We ran PBE on Ge4SnSiN8 (P1, triclinic) and found that its unit-cell volume is 166.8 Å³ and its number of formula units Z is 1. We ran r2SCAN on Co2PdSb2 (Immm, orthorhombic) and found that its unit cell volume (Z = 2) is 190.5 Å³. When Ru5CoAl4 (P4/mmm) is calculated with PET-OMat-S (machine-learned potential), the unit cell volume (Z = 1) is 133.3 Å³. We ran r2SCAN on orthorhombic yttrium nickelate perovskite and found that its conventional cell volume is 210.0 Å³ and its number of atoms in the cell is 20. When Na4Pt2B (I4/mmm) is calculated with r2SCAN, the cell volume (Z = 2) is 380.0 Å³ and the volume per atom is 27.14 Å³. When PdHf7O16 (P1, triclinic) is calculated with r2SCAN, the conventional cell volume is 275.8 Å³, the number of formula units Z is 1 and the volume per atom is 11.49 Å³. We ran r2SCAN on stannite Ag2CdGeSe4 and found that its volume of the conventional unit cell is 422.7 Å³, its number of formula units Z is 2 and its volume per atom is 26.42 Å³. When SnTaO3 (C2, monoclinic) is calculated with PBEsol, the volume of the conventional unit cell is 334.1 Å³, the number of formula units Z is 4 and the volume per atom is 16.71 Å³.